Computed values

Within r2SCAN, Mn2Be2Al [I4/mmm] is found to have a total magnetic moment per formula unit of 0.00 μB.
BiGeNbSe6 [P-1] was studied in r2SCAN+rVV10, where its total magnetic moment per formula unit equals 0.00 μB.
HgCd2Se2S [P3m1] was studied in HSE06, where its total magnetic moment per formula unit equals 0.00 μB.
Within PBEsol, MgVFe4Si2 [P4/mmm] is found to have a total magnetic moment per formula unit of 0.00 μB.
NiSb(PO4)2 [P21/m] was studied in r2SCAN+U, where its total magnetic moment per formula unit equals 0.00 μB.
Within r2SCAN+rVV10, Bi2ZnFeTe5 [P2/m] is found to have a total magnetic moment per formula unit of 0.00 μB.
Within r2SCAN, PdPt2Au [Pmma] (remark: the magnetic order is undecided) is found to have a total magnetic moment per formula unit of 0.45 μB.
Within PW91, HfZrMo2O8 [P2/m] (remark: another spin order may be lower) is found to have a total magnetic moment per formula unit of 4.00 μB.
KSn4S8 [C2/m] was studied in r2SCAN+rVV10, where its total magnetic moment per formula unit equals 0.00 μB.
FeCo [Imma] was studied in PBEsol, where its total magnetic moment per formula unit equals 4.41 μB.
Within r2SCAN, MnPt5P [P4/mmm] is found to have a total magnetic moment per formula unit of 4.72 μB.
V2Si2O7 [Fd-3m] was studied in rSCAN, where its total magnetic moment per formula unit equals 4.00 μB.